Calculations on cubic GeRu2Zr (Fm-3m) with DFT (PBEsol) yield a frequency of the highest optical mode at Γ in the computed cell of 254.8 cm⁻¹. With hybrid DFT (HSE06), we obtain for monoclinic Ba2I2SSe (C2) a frequency of the highest optical mode at Γ in the computed cell of 397.5 cm⁻¹ and a ΔH_mix relative to BaSI (C2/m) and BaSeI (C2/m) of 8.849 meV/atom.